Simulation summary

BrNNd2O (P3m1)
functional: DFT-r2SCAN
remark: 4f levels left out
energy above hull (E_hull): 0.0 meV per atom
ρ_calc: 6.31 g/cm^3

DyLi3P2 (P-3m1)
functional: DFT-r2SCAN
remark: 4f levels left out
energy above hull (E_hull): 0.0 meV per atom
ρ_calc: 4.24 g/cm^3

KMgCrTe3 (P21/m)
functional: r²SCAN+rVV10
energy above hull (E_hull): 46 meV per atom
cohesive energy: 3.17 eV atom⁻¹
ρ_calc: 4.51 g/cm^3
formation energy with SOC: -0.830 eV atom⁻¹

KNaS2Zn (C2/c)
functional: r²SCAN+rVV10
energy above hull (E_hull): 31 meV per atom
cohesive energy: 3.18 eV atom⁻¹
ρ_calc: 2.65 g/cm^3

C6H2CaO4S (Pbcm)
functional: r²SCAN+rVV10
energy above hull (E_hull): 182 meV per atom
cohesive energy: 5.77 eV atom⁻¹
ρ_calc: 2.12 g/cm^3

As2CeCs2O6 (C2/m)
functional: r²SCAN+rVV10
energy above hull (E_hull): 55 meV per atom
cohesive energy: 4.84 eV atom⁻¹
ρ_calc: 4.77 g/cm^3

C19H12O2S (P-1)
functional: r²SCAN+rVV10
energy above hull (E_hull): 194 meV per atom
cohesive energy: 5.46 eV atom⁻¹
ρ_calc: 1.55 g/cm^3

Ba4HfTi3O12 (I4mm)
functional: DFT-r2SCAN
energy above hull (E_hull): 8 meV per atom
cohesive energy: 6.59 eV atom⁻¹
ρ_calc: 6.64 g/cm^3
formation energy with SOC: -3.462 eV atom⁻¹

Cl6In2TbTl (R3)
functional: r²SCAN+rVV10
remark: 4f levels left out
energy above hull (E_hull): 61 meV per atom
ρ_calc: 4.42 g/cm^3
formation energy with SOC: -1.683 eV atom⁻¹

LiAc2CoO6 (I4/mmm)
functional: r²SCAN+U
energy above hull (E_hull): 0.0 meV per atom
ρ_calc: 8.69 g/cm^3
formation energy with SOC: -2.587 eV atom⁻¹

C10H10O4 (P-1)
functional: r²SCAN+rVV10
energy above hull (E_hull): 276 meV per atom
cohesive energy: 4.95 eV atom⁻¹
ρ_calc: 1.58 g/cm^3

Ba2AgSbO6 (I4/m)
functional: DFT-r2SCAN
energy above hull (E_hull): 28 meV per atom
cohesive energy: 4.56 eV atom⁻¹
ρ_calc: 6.83 g/cm^3
formation energy with SOC: -1.901 eV atom⁻¹

Al2O5Sn (Cmcm)
functional: DFT-r2SCAN
energy above hull (E_hull): 98 meV per atom
cohesive energy: 5.75 eV atom⁻¹
ρ_calc: 4.79 g/cm^3
formation energy with SOC: -2.668 eV atom⁻¹

CdCsTe3Y (Cmcm)
functional: r²SCAN+rVV10
energy above hull (E_hull): 0.0 meV per atom
cohesive energy: 3.64 eV atom⁻¹
ρ_calc: 5.37 g/cm^3
formation energy with SOC: -1.301 eV atom⁻¹

Li3Cr3SiO8 (R-3m)
functional: r²SCAN+U
energy above hull (E_hull): 31 meV per atom
ρ_calc: 4.06 g/cm^3

KYMnSe3 (Cmcm)
functional: r²SCAN+rVV10
energy above hull (E_hull): 24 meV per atom
cohesive energy: 4.46 eV atom⁻¹
ρ_calc: 4.26 g/cm^3

F5NaPa (C2/c)
functional: DFT-r2SCAN
energy above hull (E_hull): 61 meV per atom
cohesive energy: 5.48 eV atom⁻¹
ρ_calc: 4.70 g/cm^3
formation energy with SOC: -3.789 eV atom⁻¹

LiNaO3Pt (P21/m)
functional: DFT-r2SCAN
energy above hull (E_hull): 87 meV per atom
cohesive energy: 4.15 eV atom⁻¹
ρ_calc: 6.80 g/cm^3
formation energy with SOC: -1.359 eV atom⁻¹

KNO (C2/m)
functional: DFT-r2SCAN
energy above hull (E_hull): 22 meV per atom
cohesive energy: 3.67 eV atom⁻¹
ρ_calc: 2.45 g/cm^3

Cs2Ag2PbBr6 (C2/m)
functional: r²SCAN+rVV10
energy above hull (E_hull): 56 meV per atom
cohesive energy: 2.96 eV atom⁻¹
ρ_calc: 4.83 g/cm^3
formation energy with SOC: -1.129 eV atom⁻¹

K2Np2S6V (C2/m)
functional: r²SCAN+rVV10
energy above hull (E_hull): 46 meV per atom
cohesive energy: 4.89 eV atom⁻¹
ρ_calc: 4.59 g/cm^3
formation energy with SOC: -1.695 eV atom⁻¹

Mg3B7O13S (I-4c2)
functional: DFT-r2SCAN
energy above hull (E_hull): 43 meV per atom
cohesive energy: 6.27 eV atom⁻¹
ρ_calc: 2.95 g/cm^3

ordered Rb0.5K1.5CuAs (Pm)
functional: r²SCAN+rVV10
energy above hull (E_hull): 4 meV per atom
cohesive energy: 2.68 eV atom⁻¹
ρ_calc: 3.57 g/cm^3

BLiO3Sr (P21/c)
functional: DFT-r2SCAN
energy above hull (E_hull): 0.0 meV per atom
cohesive energy: 5.87 eV atom⁻¹
ρ_calc: 3.63 g/cm^3